the study of a defect in HSE06 (with r2SCAN+rVV10's lattice and size correction) gives Cl in an interstitial position in monoclinic Sn2WO5 (P21/c) an EC − ED (HSE06) of 1.17 eV, an acceptor transition level of the defect above the valence band maximum (HSE06) of 1.74 eV and a depth of the deepest CTL from the closest band edge (HSE06 hybrid functional) of 1.17 eV.